r2SCAN predicts that Sr2Au3Zn6 [P-62m] has a reflectance (450 nm) of 66 %, a reflectance (550 nm) of 74 %, a reflectance (633 nm) of 74 % and a reflectance (650 nm) of 74 %.
r²SCAN+rVV10 predicts that Y₈Si₃Te₃Se [R-3m, no. 166] has a reflectance (450 nm) of 33 %, a reflectance (550 nm) of 35 %, a reflectance (633 nm) of 41 % and a reflectance (650 nm) of 41 %.
r2SCAN predicts that Sc₂MgAu₄In [R-3m, no. 166] has a reflectance (450 nm) of 46 %, a reflectance (550 nm) of 49 %, a reflectance (633 nm) of 58 % and a reflectance (650 nm) of 60 %.
r²SCAN+rVV10 predicts that AgAuSb4 [P21/c] has a reflectance (450 nm) of 66 %, a reflectance (550 nm) of 64 %, a reflectance (633 nm) of 66 % and a reflectance (650 nm) of 67 %.
r2SCAN gives Pd₃ZnIn₃ [R-3m, no. 166] a reflectance (450 nm) of 46 %, a reflectance (550 nm) of 47 %, a reflectance (633 nm) of 71 % and a reflectance (650 nm) of 75 %.
r2SCAN gives Hf₂Pd₃Pt [P4mm, no. 99] a reflectance (450 nm) of 37 %, a reflectance (550 nm) of 37 %, a reflectance (633 nm) of 40 % and a reflectance (650 nm) of 40 %.
r2SCAN predicts that Pd₈Ge₂As [C2/m, no. 12] has a reflectance (450 nm) of 47 %, a reflectance (550 nm) of 55 %, a reflectance (633 nm) of 54 % and a reflectance (650 nm) of 54 %.
r2SCAN gives Y₂CoRu₃ [R-3m, no. 166] a reflectance (450 nm) of 62 %, a reflectance (550 nm) of 68 %, a reflectance (633 nm) of 68 % and a reflectance (650 nm) of 69 %.
r2SCAN predicts that Sc₆PdGe₂ [P-62m, no. 189] has a reflectance (450 nm) of 44 %, a reflectance (550 nm) of 43 %, a reflectance (633 nm) of 41 % and a reflectance (650 nm) of 42 %.
r2SCAN gives SrPdCuAs2 [P4/nmm] a reflectance (450 nm) of 27 %, a reflectance (550 nm) of 25 %, a reflectance (633 nm) of 49 % and a reflectance (650 nm) of 53 %.
r2SCAN predicts that Y₁₀RuAl₃ [P6₃/mmc, no. 194] has a reflectance (450 nm) of 56 %, a reflectance (550 nm) of 56 %, a reflectance (633 nm) of 52 % and a reflectance (650 nm) of 52 %.
r2SCAN predicts that CuV2S4 [Fd-3m] has a reflectance (450 nm) of 38 %, a reflectance (550 nm) of 33 %, a reflectance (633 nm) of 31 % and a reflectance (650 nm) of 30 %.
r2SCAN predicts that Sc₂ZrPdCu₂Al₃ [Amm2, no. 38] has a reflectance (450 nm) of 51 %, a reflectance (550 nm) of 50 %, a reflectance (633 nm) of 52 % and a reflectance (650 nm) of 52 %.
r2SCAN predicts that Zr₂Pd₃Pt₃ [Pmmm, no. 47] has a reflectance (450 nm) of 65 %, a reflectance (550 nm) of 63 %, a reflectance (633 nm) of 62 % and a reflectance (650 nm) of 61 %.
r²SCAN+rVV10 predicts that BaCuSnSb [Cmcm, no. 63] has a reflectance (450 nm) of 49 %, a reflectance (550 nm) of 48 %, a reflectance (633 nm) of 53 % and a reflectance (650 nm) of 54 %.
r2SCAN gives NaGeTeO₅ [C2/c, no. 15] a reflectance (450 nm) of 12 %, a reflectance (550 nm) of 8 %, a reflectance (633 nm) of 7 % and a reflectance (650 nm) of 7 %.
r2SCAN gives Mg4Ag5 [Immm] a reflectance (450 nm) of 72 %, a reflectance (550 nm) of 65 %, a reflectance (633 nm) of 73 % and a reflectance (650 nm) of 75 %.
r2SCAN gives Heusler DyPd₂Sn a reflectance (450 nm) of 24 %, a reflectance (550 nm) of 54 %, a reflectance (633 nm) of 56 % and a reflectance (650 nm) of 58 %.
r2SCAN predicts that Mg₄HfPd₁₅ [P4/mmm, no. 123] has a reflectance (450 nm) of 62 %, a reflectance (550 nm) of 56 %, a reflectance (633 nm) of 52 % and a reflectance (650 nm) of 51 %.
r2SCAN gives Ba2AuSi3 [Fmmm] a reflectance (450 nm) of 40 %, a reflectance (550 nm) of 42 %, a reflectance (633 nm) of 41 % and a reflectance (650 nm) of 40 %.
r2SCAN gives Ca₂RhPdSn₄ [Amm2, no. 38] a reflectance (450 nm) of 47 %, a reflectance (550 nm) of 49 %, a reflectance (633 nm) of 48 % and a reflectance (650 nm) of 48 %.
r2SCAN gives Sc₄Zn₂Ga₅ [P2/m, no. 10] a reflectance (450 nm) of 49 %, a reflectance (550 nm) of 48 %, a reflectance (633 nm) of 49 % and a reflectance (650 nm) of 50 %.
r2SCAN gives LaPdAlSi₂ [I-4m2, no. 119] a reflectance (450 nm) of 52 %, a reflectance (550 nm) of 46 %, a reflectance (633 nm) of 48 % and a reflectance (650 nm) of 49 %.
r2SCAN predicts that CoPt₅Zn₄ [P4/mmm, no. 123] has a reflectance (450 nm) of 54 %, a reflectance (550 nm) of 58 %, a reflectance (633 nm) of 61 % and a reflectance (650 nm) of 61 %.